We ran HSE06 hybrid DFT on AuTlSe2 (space group P4/mbm, tetragonal) and found that its unit cell volume (Z = 2) is 227.4 Å³. We ran PBE+D3(BJ) on PtNbSe2Te2 (space group Pm, monoclinic) and found that its conventional cell volume is 135.6 Å³, its number of formula units Z is 1 and its volume per atom is 22.61 Å³. When Ba3CdRe2O9 (space group P-3m1) is calculated with r2SCAN meta-GGA, the unit cell volume (Z = 1) is 209.8 Å³. When Ti3NbO8 (space group C2/m, monoclinic) is calculated with DFT (PBE), the unit cell volume is 265.1 Å³ and the number of atoms in the cell is 24. When NbTi2 (space group Fd-3m) is calculated with DFT (PBEsol), the unit cell volume is 405.5 Å³, the number of formula units Z is 8 and the volume per atom is 16.89 Å³. We ran r2SCAN meta-GGA on BiPd5 (space group C2/m, monoclinic) and found that its unit cell volume (12 atoms) is 196.7 Å³. We ran HSE06 hybrid DFT on Zn3Cd4S6Se (space group R3m, rhombohedral) and found that its unit cell volume (hexagonal axes) is 987.3 Å³ and its number of atoms in the cell is 42. When ThCr2Si2-type ScCo2Si2 is calculated with PET-OMAD-S (machine-learned potential), the unit cell volume is 132.3 Å³ and the number of formula units Z is 2. We ran MACE-MPA-0 (machine-learned potential) on Pd2Pt2Al3Ge (space group P1) and found that its cell volume V is 118.6 Å³, its number of formula units Z is 1 and its volume per atom is 14.82 Å³. We ran r2SCAN meta-GGA on Ba2PbBr3I3 (space group P-62m) and found that its unit cell volume (9 atoms) is 323.1 Å³. When Zn2SSe (space group P3m1, trigonal) is calculated with PBE+D3, the volume of the conventional unit cell is 83.95 Å³, the number of formula units Z is 1 and the volume per atom is 20.99 Å³. When ordered Mg0.5Zn0.5O (space group P-6m2, hexagonal) is calculated with PBEsol+D3(BJ), the unit cell volume (4 atoms) is 43.89 Å³. We ran PBE+D3(BJ) on SnZnO2 (space group P4mm) and found that its conventional cell volume is 67.07 Å³, its number of formula units Z is 1 and its volume per atom is 16.77 Å³. When Al18AsN17 (space group Fmm2, orthorhombic) is calculated with r2SCAN meta-GGA, the cell volume is 3148 Å³ and the number of atoms in the cell is 288. We ran r2SCAN meta-GGA on LaScP2O8 (space group P-3m1, trigonal) and found that its unit cell volume (Z = 1) is 160.4 Å³. We ran r2SCAN meta-GGA on KTlZn2B2O6 (space group P-1, triclinic) and found that its unit cell volume (24 atoms) is 363.1 Å³. We ran r2SCAN meta-GGA on Fe2NbZr3 (space group P4/mmm, tetragonal) and found that its unit cell volume is 104.0 Å³, its number of atoms in the cell is 6 and its volume per atom is 17.33 Å³. We ran r2SCAN meta-GGA on Sc4Ni3Ga (space group R-3m) and found that its conventional cell volume (hexagonal axes, Z = 3) is 392.6 Å³ and its volume per atom is 16.36 Å³. When SiSn (space group P63mc) is calculated with DFT (PBE), the volume of the unit cell is 111.5 Å³, the number of atoms in the cell is 4 and the volume per atom is 27.88 Å³. When C8H18N2O12Se2V2 (space group P-1, triclinic) is calculated with r²SCAN+U+rVV10, the cell volume V is 435.6 Å³ and the number of formula units Z is 1. When CeCoAl (space group C2/m) is calculated with r2SCAN meta-GGA, the volume of the unit cell is 221.0 Å³ and the number of formula units Z is 4. We ran SevenNet-0 (machine-learned potential) on thortveitite (scandium disilicate) and found that its unit cell volume (22 atoms) is 260.3 Å³. We ran r²SCAN+U on LiVO2F2 (space group P2/c) and found that its cell volume V (12 atoms) is 126.8 Å³. When Al4Ir5Mo (space group P4/mmm, tetragonal) is calculated with PET-MAD-S 1.6 (machine-learned potential), the volume of the unit cell (Z = 1) is 137.7 Å³ and the volume per atom is 13.77 Å³. When CsO3Cl (space group R3m) is calculated with r2SCAN meta-GGA, the unit-cell volume (hexagonal axes, Z = 3) is 294.4 Å³. We ran PET-OMAD-S (machine-learned potential) on In4NSb2As (space group Pmm2, orthorhombic) and found that its unit cell volume is 218.0 Å³ and its number of formula units Z is 1. When Li2ZnTiO4 (space group Pc) is calculated with r2SCAN meta-GGA, the unit cell volume is 177.6 Å³ and the number of atoms in the cell is 16. We ran r²SCAN+rVV10 on zinc iodide (ZnI2) (space group P-4m2, tetragonal) and found that its unit cell volume (Z = 1) is 107.8 Å³. When Pd2Se2IBr3 (space group Pm, monoclinic) is calculated with rev-vdW-DF2, the unit cell volume is 208.4 Å³ and the number of formula units Z is 1. When SnGe2SiS8 (space group P-4, tetragonal) is calculated with DFT (PBEsol), the unit cell volume is 288.6 Å³, the number of atoms in the cell is 12 and the volume per atom is 24.05 Å³. We ran PET-MAD-S 1.6 (machine-learned potential) on LiZnP (space group F-43m) and found that its unit cell volume (Z = 4) is 186.1 Å³. We ran r2SCAN meta-GGA on potassium calcium chloride (KCaCl3) (space group R3c, rhombohedral) and found that its conventional cell volume (hexagonal axes, 30 atoms) is 887.1 Å³ and its volume per atom is 29.57 Å³.